Computed values

Compound & Symmetry & Method & Remark & Result \\
\hline
tetragonal ordered Mg$_{0.5}$Cd$_{0.5}$Se & #115 & Boltzmann equation in r2SCAN & - & ratio of κ$_{L}$ in the most conductive direction to that in the least conductive at 300 K (Boltzmann transport, r²SCAN) 1.21; minimum principal component of κ$_{ph}$(300 K) from the BTE at the r²SCAN level 6.66 W m⁻¹ K⁻¹; average frequency-normalised phonon broadening at 300 K at the r2SCAN level 1.1 %; average lattice thermal conductivity at 300 K from the Boltzmann transport equation with r2SCAN 7.61 W m⁻¹ K⁻¹ \\
tetragonal ordered InSb$_{0.5}$As$_{0.5}$ & #122 & Boltzmann equation in r2SCAN+rVV10 & without scattering by electrons & ratio of κ$_{L}$ in the most conductive direction to that in the least conductive at 300 K (Boltzmann transport, r²SCAN) 1.06; minimum principal component of κ$_{ph}$(300 K) from the BTE at the r²SCAN level 12.05 W m⁻¹ K⁻¹; average lattice thermal conductivity at 300 K from the Boltzmann transport equation with r2SCAN 12.51 W m⁻¹ K⁻¹ \\